First-principles data

crystal & space group & case & theory & remark & result & experiment \\
\hline
Hf$_4$Zr$_3$N$_8$ & C2/m & neutral boron interstitial, 30-atom simulation cell, with respect to the elemental phases & DFT-PBEsol & doubtful & formation energy 1.88 eV & - \\
As$_2$Se$_2$S & C2/m & neutral vacant sulfur site, at the S-rich extreme & r²SCAN+rVV10 & - & unrelaxed formation energy 1.61 eV; change of net moment 0.0 μB & - \\
Er$_2$CdS$_4$ & Fd-3m & - & DFT-r2SCAN & 4f levels left out & theoretical band gap 1.58 eV & optical gap 1.8 eV (spinel, approximate, optical absorption) \\
CaAg6Ga6 & Immm & - & DFT-r2SCAN & - & mean Bader basin volume (Ca) 14.3 Å³; mean Bader basin volume (Ag) 19.5 Å³; mean Bader basin volume (Ga) 16.7 Å³ & - \\